Simulation summary

Calculations on Ga$_{5}$P$_{3}$Sb$_{2}$ in I$\bar{4}$m2, no. 119 with BEEF-vdW yield a unit-cell volume of 490.4 Å³ and a number of formula units Z of 2.